OFR2 gives Br6 Na2 Ru1 in Fm-3m, cubic a unit cell volume (36 atoms) of 995.2 Å³ and a volume per atom of 27.64 Å³.